Simulation summary

Crystal & Space group & Functional & Cr 3d contribution to N(E$_F$) in states per eV per Cr atom & Ni 3d contribution to N(E$_F$) in states per eV per Ni atom & Pt 5d contribution to N(E$_F$) in states per eV per Pt atom \\
\hline
CrNi2Pt8 & C2/m & r2SCAN & 1.00 & 0.85 & 0.78 \\